First-principles data

Task: estimate the r²SCAN+U result for RbK2PuF6 in P21/c.
Answer: principal component of the electric field gradient at the rubidium site -5.94 ×10²¹ V/m², (V_xx − V_yy)/V_zz at the Rb site 0.37, magnitude of the Rb quadrupole coupling constant 19.2 MHz, max. NQR freq. (Rb) 9.81 MHz, principal component of the electric field gradient at the potassium site -1.86 ×10²¹ V/m² and (V_xx − V_yy)/V_zz at the K site 0.82

Q: What does r²SCAN+U+rVV10 give for Cs2MoBr5Cl in Fmm2?
A: The principal component of the electric field gradient at the cesium site is 2.56 ×10²¹ V/m², the (V_xx − V_yy)/V_zz at the Cs site is 0.20, the magnitude of the Cs quadrupole coupling constant is 0.212 MHz, the max. NQR freq. (Cs) is 0.045 MHz, the principal component of the electric field gradient at the molybdenum site is -14.0 ×10²¹ V/m² and the (V_xx − V_yy)/V_zz at the Mo site is 0.17.

Task: estimate the r²SCAN+U result for CaUF6 in Fm-3m.
Answer: principal component of the electric field gradient at the calcium site -0.128 ×10²¹ V/m², (V_xx − V_yy)/V_zz at the Ca site 0.00, magnitude of the Ca quadrupole coupling constant 0.126 MHz, max. NQR freq. (Ca) 0.027 MHz, principal component of the electric field gradient at the fluorine site 3.65 ×10²¹ V/m² and (V_xx − V_yy)/V_zz at the F site 0.12

Q: What does r²SCAN give for MnCo5 in P-62m?
A: The principal component of the electric field gradient at the manganese site is -0.78 ×10²¹ V/m², the (V_xx − V_yy)/V_zz at the Mn site is 0.00, the magnitude of the Mn quadrupole coupling constant is 6.25 MHz and the max. NQR freq. (Mn) is 1.87 MHz.

Task: estimate the r²SCAN+rVV10 result for Cs2MgTiTe4 in Fddd.
Answer: principal component of the electric field gradient at the cesium site 4.73 ×10²¹ V/m², (V_xx − V_yy)/V_zz at the Cs site 0.66, magnitude of the Cs quadrupole coupling constant 0.392 MHz, max. NQR freq. (Cs) 0.080 MHz, principal component of the electric field gradient at the magnesium site -0.90 ×10²¹ V/m² and (V_xx − V_yy)/V_zz at the Mg site 0.22

Task: estimate the r²SCAN result for Pd2Pt2Au3 in C2/m.
Answer: principal component of the electric field gradient at the palladium site -2.02 ×10²¹ V/m², (V_xx − V_yy)/V_zz at the Pd site 0.56, magnitude of the Pd quadrupole coupling constant 32.3 MHz and max. NQR freq. (Pd) 9.18 MHz

Q: What does r²SCAN give for BiCd2O2(PO4) in Cmc21?
A: The principal component of the electric field gradient at the bismuth site is -38.9 ×10²¹ V/m², the (V_xx − V_yy)/V_zz at the Bi site is 0.19, the magnitude of the Bi quadrupole coupling constant is 397 MHz, the max. NQR freq. (Bi) is 65.9 MHz, the principal component of the electric field gradient at the cadmium site is -8.20 ×10²¹ V/m² and the (V_xx − V_yy)/V_zz at the Cd site is 0.93.

Task: estimate the r²SCAN+rVV10 result for C16H18OS in P-1.
Answer: principal component of the electric field gradient at the oxygen site -15.3 ×10²¹ V/m², (V_xx − V_yy)/V_zz at the O site 0.14, magnitude of the O quadrupole coupling constant 9.46 MHz, max. NQR freq. (O) 2.83 MHz, principal component of the electric field gradient at the sulfur site -18.4 ×10²¹ V/m² and (V_xx − V_yy)/V_zz at the S site 0.99

Q: What does r²SCAN give for Co4NiGa5 in P4/mmm?
A: The principal component of the electric field gradient at the nickel site is -0.62 ×10²¹ V/m², the (V_xx − V_yy)/V_zz at the Ni site is 0.44, the magnitude of the Ni quadrupole coupling constant is 2.44 MHz and the max. NQR freq. (Ni) is 1.26 MHz.

Q: What does r²SCAN+rVV10 give for Ba2AsAt in R-3m?
A: The principal component of the electric field gradient at the barium site is 3.40 ×10²¹ V/m², the (V_xx − V_yy)/V_zz at the Ba site is 0.00, the magnitude of the Ba quadrupole coupling constant is 19.4 MHz, the max. NQR freq. (Ba) is 9.69 MHz, the principal component of the electric field gradient at the arsenic site is 2.86 ×10²¹ V/m² and the (V_xx − V_yy)/V_zz at the As site is 0.00.

Q: What does r²SCAN+rVV10 give for NbS2 in R-3m?
A: The principal component of the electric field gradient at the niobium site is -7.08 ×10²¹ V/m², the (V_xx − V_yy)/V_zz at the Nb site is 0.00, the magnitude of the Nb quadrupole coupling constant is 54.8 MHz and the max. NQR freq. (Nb) is 9.13 MHz.

Task: estimate the r²SCAN result for Sc2Pd3Au2 in C2/m.
Answer: principal component of the electric field gradient at the scandium site 0.86 ×10²¹ V/m², (V_xx − V_yy)/V_zz at the Sc site 0.47, magnitude of the Sc quadrupole coupling constant 4.60 MHz and max. NQR freq. (Sc) 0.962 MHz

Q: What does r²SCAN give for TaV3C2As2 in P3m1?
A: The principal component of the electric field gradient at the tantalum site is 5.25 ×10²¹ V/m², the (V_xx − V_yy)/V_zz at the Ta site is 0.00, the magnitude of the Ta quadrupole coupling constant is 402 MHz and the max. NQR freq. (Ta) is 86.2 MHz.

Task: estimate the r²SCAN+rVV10 result for C8H8Cl2N4Zn in Ccce.
Answer: principal component of the electric field gradient at the zinc site 0.71 ×10²¹ V/m², (V_xx − V_yy)/V_zz at the Zn site 0.12, magnitude of the Zn quadrupole coupling constant 2.09 MHz, max. NQR freq. (Zn) 0.625 MHz, principal component of the electric field gradient at the nitrogen site -8.18 ×10²¹ V/m² and (V_xx − V_yy)/V_zz at the N site 0.48

Q: What does r²SCAN give for Tl2AuF8 in C2/m?
A: The principal component of the electric field gradient at the thallium site is 18.8 ×10²¹ V/m² and the (V_xx − V_yy)/V_zz at the Tl site is 0.63.

Task: estimate the r²SCAN+rVV10 result for Y8Ge3TeSe4 in R-3m.
Answer: principal component of the electric field gradient at the germanium site -1.00 ×10²¹ V/m², (V_xx − V_yy)/V_zz at the Ge site 0.47, magnitude of the Ge quadrupole coupling constant 4.76 MHz, max. NQR freq. (Ge) 0.778 MHz, principal component of the electric field gradient at the tellurium site 2.74 ×10²¹ V/m² and (V_xx − V_yy)/V_zz at the Te site 0.00

Task: estimate the r²SCAN+rVV10 result for C9H11AlO2Se in P-1.
Answer: principal component of the electric field gradient at the aluminum site -7.34 ×10²¹ V/m², (V_xx − V_yy)/V_zz at the Al site 0.53, magnitude of the Al quadrupole coupling constant 26.0 MHz, max. NQR freq. (Al) 7.44 MHz, principal component of the electric field gradient at the selenium site -49.9 ×10²¹ V/m² and (V_xx − V_yy)/V_zz at the Se site 0.69

Task: estimate the r²SCAN result for breithauptite (NiSb).
Answer: principal component of the electric field gradient at the nickel site -3.02 ×10²¹ V/m², (V_xx − V_yy)/V_zz at the Ni site 0.00, magnitude of the Ni quadrupole coupling constant 11.8 MHz, max. NQR freq. (Ni) 5.92 MHz, principal component of the electric field gradient at the antimony site 8.86 ×10²¹ V/m² and (V_xx − V_yy)/V_zz at the Sb site 0.00

Q: What does r²SCAN+rVV10 give for C8H9NO in P-1?
A: The principal component of the electric field gradient at the oxygen site is -14.0 ×10²¹ V/m², the (V_xx − V_yy)/V_zz at the O site is 0.36, the magnitude of the O quadrupole coupling constant is 8.66 MHz, the max. NQR freq. (O) is 2.54 MHz, the principal component of the electric field gradient at the nitrogen site is -5.78 ×10²¹ V/m² and the (V_xx − V_yy)/V_zz at the N site is 0.51.

Task: estimate the r²SCAN result for AgHgPuO5 in C2/c.
Answer: principal component of the electric field gradient at the silver site -10.6 ×10²¹ V/m² and (V_xx − V_yy)/V_zz at the Ag site 0.80

Task: estimate the r²SCAN result for Ni3MnSe6 in R3.
Answer: principal component of the electric field gradient at the manganese site 0.93 ×10²¹ V/m², (V_xx − V_yy)/V_zz at the Mn site 0.38, magnitude of the Mn quadrupole coupling constant 7.44 MHz and max. NQR freq. (Mn) 2.17 MHz

Q: What does r²SCAN give for LaRh3Pt2 in P6/mmm?
A: The principal component of the electric field gradient at the lanthanum site is 12.5 ×10²¹ V/m², the (V_xx − V_yy)/V_zz at the La site is 0.00, the magnitude of the La quadrupole coupling constant is 62.2 MHz and the max. NQR freq. (La) is 13.3 MHz.

Task: estimate the r²SCAN result for Na3Ga3Te2O12 in Ia-3d.
Answer: principal component of the electric field gradient at the sodium site 0.53 ×10²¹ V/m², (V_xx − V_yy)/V_zz at the Na site 0.67, magnitude of the Na quadrupole coupling constant 1.34 MHz, max. NQR freq. (Na) 0.721 MHz, principal component of the electric field gradient at the gallium site -2.42 ×10²¹ V/m² and (V_xx − V_yy)/V_zz at the Ga site 0.00

Q: What does r²SCAN give for Pb3AlF9·H2O in P-1?
A: The principal component of the electric field gradient at the aluminum site is 0.32 ×10²¹ V/m², the (V_xx − V_yy)/V_zz at the Al site is 0.95, the magnitude of the Al quadrupole coupling constant is 1.13 MHz, the max. NQR freq. (Al) is 0.301 MHz, the principal component of the electric field gradient at the oxygen site is -12.2 ×10²¹ V/m² and the (V_xx − V_yy)/V_zz at the O site is 0.86.

Q: What does r²SCAN give for MnIn2IO8 in Cmmm?
A: The principal component of the electric field gradient at the manganese site is -2.72 ×10²¹ V/m², the (V_xx − V_yy)/V_zz at the Mn site is 0.16, the magnitude of the Mn quadrupole coupling constant is 21.7 MHz, the max. NQR freq. (Mn) is 6.47 MHz, the principal component of the electric field gradient at the indium site is 9.32 ×10²¹ V/m² and the (V_xx − V_yy)/V_zz at the In site is 0.31.

Q: What does r²SCAN give for Pd2Pt8Cu in C2/m?
A: The principal component of the electric field gradient at the palladium site is 1.40 ×10²¹ V/m², the magnitude of the Pd quadrupole coupling constant is 22.3 MHz, the max. NQR freq. (Pd) is 6.10 MHz, the principal component of the electric field gradient at the copper site is 1.43 ×10²¹ V/m² and the (V_xx − V_yy)/V_zz at the Cu site is 0.88.

Task: estimate the r²SCAN result for Na2CdZrS4 in P2/m.
Answer: principal component of the electric field gradient at the cadmium site 7.59 ×10²¹ V/m², (V_xx − V_yy)/V_zz at the Cd site 0.00, principal component of the electric field gradient at the zirconium site -3.94 ×10²¹ V/m², (V_xx − V_yy)/V_zz at the Zr site 0.25, magnitude of the Zr quadrupole coupling constant 16.8 MHz and max. NQR freq. (Zr) 4.97 MHz

Task: estimate the r²SCAN result for NiCuAs in P4/nmm.
Answer: principal component of the electric field gradient at the nickel site 1.65 ×10²¹ V/m², (V_xx − V_yy)/V_zz at the Ni site 0.00, magnitude of the Ni quadrupole coupling constant 6.46 MHz, max. NQR freq. (Ni) 3.23 MHz, principal component of the electric field gradient at the copper site -2.89 ×10²¹ V/m² and (V_xx − V_yy)/V_zz at the Cu site 0.00

Q: What does r²SCAN+U give for BaCoRhO6 in P1?
A: The principal component of the electric field gradient at the barium site is -14.7 ×10²¹ V/m², the (V_xx − V_yy)/V_zz at the Ba site is 0.14, the magnitude of the Ba quadrupole coupling constant is 84.0 MHz, the max. NQR freq. (Ba) is 42.1 MHz, the principal component of the electric field gradient at the cobalt site is -12.7 ×10²¹ V/m² and the (V_xx − V_yy)/V_zz at the Co site is 0.11.

Q: What does r²SCAN give for Zr2Ir2Ge in C2/c?
A: The principal component of the electric field gradient at the zirconium site is 5.94 ×10²¹ V/m², the (V_xx − V_yy)/V_zz at the Zr site is 0.98, the magnitude of the Zr quadrupole coupling constant is 25.3 MHz, the max. NQR freq. (Zr) is 6.72 MHz, the principal component of the electric field gradient at the germanium site is 5.27 ×10²¹ V/m² and the (V_xx − V_yy)/V_zz at the Ge site is 0.22.

Q: What does r²SCAN give for SrZrP2 in R-3m?
A: The principal component of the electric field gradient at the strontium site is -2.15 ×10²¹ V/m², the (V_xx − V_yy)/V_zz at the Sr site is 0.00, the magnitude of the Sr quadrupole coupling constant is 15.9 MHz, the max. NQR freq. (Sr) is 2.64 MHz, the principal component of the electric field gradient at the zirconium site is -1.60 ×10²¹ V/m² and the (V_xx − V_yy)/V_zz at the Zr site is 0.00.

Task: estimate the r²SCAN result for Al2SnO4F2 in Pnma.
Answer: principal component of the electric field gradient at the aluminum site -1.84 ×10²¹ V/m², (V_xx − V_yy)/V_zz at the Al site 0.19, magnitude of the Al quadrupole coupling constant 6.54 MHz, max. NQR freq. (Al) 1.95 MHz, principal component of the electric field gradient at the tin site -6.21 ×10²¹ V/m² and (V_xx − V_yy)/V_zz at the Sn site 0.17